Computed values

vdW-DF-cx predicts that Lu2RhNi3 (R-3m) has a wavenumber of the lowest-lying optical phonon at the Brillouin zone centre (negative if imaginary) of 99.85 cm-1.

hybrid DFT (HSE06) gives Ag₂PbSiS₂Se₂ (#42) a wavenumber of the lowest-lying optical phonon at the Brillouin zone centre (negative if imaginary) of 27.13 cm-1.

r2SCAN+D3(BJ)-ATM gives the lithium scandium gallium selenide Li₂ScGaSe₄ (I-4, No. 82) a wavenumber of the lowest-lying optical phonon at the Brillouin zone centre (negative if imaginary) of 69.36 cm-1, a one-third of the trace of the high-frequency dielectric tensor of 5.085, a long-wavelength index of refraction (isotropic average) of 2.255 and a signed birefringence (n$_ε$ − n$_ω$) of 0.071.

PET-MAD-S 1.6 (machine-learned potential) predicts that Na$_2$LiRhH$_6$ (P$\bar{3}$m1, #164) (+0.8% biaxial strain in the (0001) plane) has a wavenumber of the lowest-lying optical phonon at the Brillouin zone centre (negative if imaginary) of -89.37 cm-1.

DFT (r2SCAN) predicts that FeRh4ZnCd2 (P4/mmm) (remark: not the ground state) has a wavenumber of the lowest-lying optical phonon at the Brillouin zone centre (negative if imaginary) of 55.01 cm-1.

DFT (r2SCAN) predicts that Sc2PN (P4/mmm) (at 4.5 GPa) has a wavenumber of the lowest-lying optical phonon at the Brillouin zone centre (negative if imaginary) of -174.7 cm-1.

PET-OMat-S+D3(BJ) (machine-learned potential) gives Mo$_3$SSe$_4$Te (Cm, #8) a wavenumber of the lowest-lying optical phonon at the Brillouin zone centre (negative if imaginary) of 86.42 cm-1.

DFT (r2SCAN) predicts that CaZrPd2 (P4/mmm) has a wavenumber of the lowest-lying optical phonon at the Brillouin zone centre (negative if imaginary) of 89.94 cm-1.

DFT-PBEsol gives SnSi$_7$ (Amm2, #38) (+1.5% uniaxial strain along [001]) a wavenumber of the lowest-lying optical phonon at the Brillouin zone centre (negative if imaginary) of 56.47 cm-1, an orientation-averaged phonon thermal conductivity at 300 K of 38.28 W/(m·K) and an isotropic average of the lattice thermal conductivity tensor at 300 K in the absence of isotopic disorder of 41.70 W/(m·K).

DFT (r2SCAN) gives SnGeO$_4$ (I$\bar{4}$m2, #119) a wavenumber of the lowest-lying optical phonon at the Brillouin zone centre (negative if imaginary) of 151.1 cm-1.

DFT-PBEsol predicts that HfZr$_4$Ga (P4/mmm, #123) has a wavenumber of the lowest-lying optical phonon at the Brillouin zone centre (negative if imaginary) of 51.45 cm-1, a phonon-limited basal-plane resistivity at 300 K of 41.50 μΩ cm, a ρ$_c$ (phonon-limited, 300 K) of 102.8 μΩ cm, a λ of 0.838 and an electron mean free path at 300 K of 2.375 nm.

MACE-MPA-0 (machine-learned potential) gives Ti$_6$Ge$_2$Si (P$\bar{6}$2m, #189) a wavenumber of the lowest-lying optical phonon at the Brillouin zone centre (negative if imaginary) of 135.7 cm-1.